Calculated properties

| Compound | Symmetry | Functional | Result |
|---|---|---|---|
| La$_{2}$CoGaO$_{6}$ | R$\bar{3}$, No. 148 | r2SCAN+U | unit cell volume (hexagonal axes, 30 atoms) 340.8 Å³ |
| BaPd$_{2}$Al$_{5}$ | Immm, No. 71 | PET-OMat-S (machine-learned potential) | unit-cell volume 322.8 Å³; number of formula units Z 2; volume per atom 20.18 Å³ |
| LiMg6ScO8 | Fm-3m | r2SCAN+rVV10 | conventional cell volume (Z = 4) 603.5 Å³ |
| monticellite (CaMgSiO$_{4}$) | Pnma, No. 62 | HSE06 | cell volume V (28 atoms) 341.3 Å³ |